When hexagonal AgAl$_5$Y$_3$ [P-62m] is calculated with DFT (LDA), the volume of the conventional unit cell (Z = 1) is 179.4 Å³ and the volume per atom is 19.93 Å³.
When AuCu3-type In$_3$Sc [Pm-3m] is calculated with DFT-PBE, the volume of the conventional unit cell is 93.12 Å³ and the number of formula units Z is 1.
When rhombohedral AsAu$_5$ [R32] is calculated with PET-OMAD-S (machine-learned potential), the volume of the conventional unit cell (hexagonal axes, 18 atoms) is 310.3 Å³ and the volume per atom is 17.24 Å³.
When RbH2PO4 [P1] is calculated with DFT-HSE06, the volume of the conventional unit cell is 118.0 Å³, the number of atoms in the cell is 8 and the volume per atom is 14.75 Å³.
When ZnSnO3 [Pnma] is calculated with SevenNet-l3i5 (machine-learned potential), the volume of the conventional unit cell is 230.0 Å³ and the number of atoms in the cell is 20.
When monoclinic cobalt iodide [C2/m] is calculated with vdW-DF-C09 (remark: doubtful), the volume of the conventional unit cell is 158.3 Å³ and the number of atoms in the cell is 6.
When monoclinic HfPtS$_4$ [P2/m] is calculated with PET-OMat-S+D3(BJ) (machine-learned potential), the volume of the conventional unit cell (6 atoms) is 119.2 Å³.
When orthorhombic HLiLu$_2$O$_3$ [Immm] is calculated with DFT-r2SCAN, the volume of the conventional unit cell (Z = 2) is 136.3 Å³ and the volume per atom is 9.734 Å³.
We ran GFN1-xTB (tight binding) on hcp titanium and found that its volume of the conventional unit cell (2 atoms) is 36.59 Å³.
We ran PET-OMat-S (machine-learned potential) on CoFe [P-3m1] and found that its volume of the conventional unit cell (Z = 6) is 137.0 Å³.
When tetragonal CaGeHRh [P4/nmm] is calculated with DFT-r2SCAN, the volume of the conventional unit cell (8 atoms) is 133.1 Å³.
We ran DFT-r2SCAN on orthorhombic AlCoNiTi [Pmmm] and found that its volume of the conventional unit cell (Z = 1) is 49.31 Å³.